Computed values

- Ag4Te2Se in C2/m: DFT (r2SCAN) silver 4d density of states at the Fermi energy per eV per silver atom 0.039, tellurium 5s density of states at the Fermi energy per eV per tellurium atom 0.013, tellurium 5p density of states at the Fermi energy per eV per tellurium atom 0.31, selenium 4p density of states at the Fermi energy per eV per selenium atom 0.15
- Ga4Se3S in P3m1: r²SCAN+rVV10 (remark: doubtful: it includes the strain energy of another functional's geometry) enthalpy of formation -0.7 eV/atom
- Li2AgGa in F-43m, spin-orbit: if heavy: phonons alone in r²SCAN, at 300 K phonon-limited electrical resistivity at room temperature 8.15 μΩ-cm, electron MFP at room temperature (r²SCAN, incl. SOC correction if any) 11.4 nm
- MgRhSn in P4/nmm: DFT (r2SCAN) C11 139 GPa, C12 42.4 GPa, C13 62.0 GPa, C33 143 GPa, C44 12.8 GPa, C66 64.2 GPa
- L12 MnNi3 in Pm-3m: DFT (r2SCAN) absorption cross section per unit volume of a small sphere in water from 400 to 700 nm 10 μm²/μm³, absorption cross section per unit volume of a small sphere in water from 700 to 1350 nm 5.9 μm²/μm³
- Zr4CuSi4 in C2/m: DFT (r2SCAN) C11 335 GPa, C12 81.3 GPa, C13 57.8 GPa, C22 248 GPa, C23 102 GPa, C33 290 GPa
- PuSi in Pnma, (001) surface, ending in PuSi over PuSi: DFT (r2SCAN) surface energy 1.3 J/m^2
- As18Sb27Se55 glass: r²SCAN+rVV10 (remark: a learned potential made the glass; its conductivities tend to be high) 300 K min. thermal conductivity (Cahill-Pohl) 0.27 W m-1 K-1, Cahill-Pohl lower limit to the thermal conductivity at high T 0.28 W m-1 K-1, speed of sound (longitudinal) 2.29 km/s, shear wave velocity 1.23 km/s